Computed values

formula, space group, method, result
Pt4SiGe, Pmn21, DFT-r2SCAN, volume of the unit cell (12 atoms) 182.7 Å³
C8H8Fe2N8O4S2, P-1, rVV10, volume of the unit cell 394.3 Å³; number of atoms in the cell 32
PdAl2, Fm-3m, DFT-r2SCAN, volume of the unit cell (Z = 4) 205.5 Å³; volume per atom 17.12 Å³
HfRh4Zn2Si, P4/mmm, DFT-PBEsol, volume of the unit cell 110.0 Å³; number of atoms in the cell 8
ordered HgAl0.5In3.5Sb4Te, Pm, PET-OMAD-S (machine-learned potential), volume of the unit cell 681.0 Å³; number of atoms in the cell 20
BaSnTi2O6, Amm2, SevenNet-l3i5 (machine-learned potential), volume of the unit cell (20 atoms) 269.1 Å³
ordered PtGe0.5Si0.5, P2_1/c, DFT-r2SCAN, volume of the unit cell (16 atoms) 252.5 Å³
celestine (strontium sulphate), -, DFT-r2SCAN, volume of the unit cell 308.1 Å³; number of atoms in the cell 24; volume per atom 12.84 Å³